According to DFT-HSE06, KCaDyCl6 [P-31c] (remark: 4f levels left out) has a theoretical minimum direct band gap of 6.86 eV.
At the DFT-r2SCAN level, ZrTiWSi6 [P2] shows a volume of 14.5 Å^3/atom.
According to a learned potential, harmonic, on a structure that the potential relaxed and DFT didn't, GeN2S2O8F6 [P-1] has a lowest Γ-point optical phonon frequency from a machine-learned potential (negative if imaginary) of 36 1/cm, a ML-potential frequency of the top Gamma-point phonon excluding the LO shift of 2337 1/cm, a minimum phonon frequency over cell-doubling q-points with a machine-learned interatomic potential (negative values denote imaginary frequencies) of 10 1/cm, a frequency of the most unstable phonon mode with a machine-learned interatomic potential (negative, or 0 if all modes are stable) of 0 1/cm, a MLIP maximum phonon frequency of 2340 1/cm and a MLIP-predicted mean phonon wavenumber of 475 1/cm.
According to HSE06 on a learned potential's paths, O migration by the vacancy mechanism in monoclinic LaTaO4 [P21/c] (charge: -2, path: the easiest) has a migration barrier of 0.43 eV.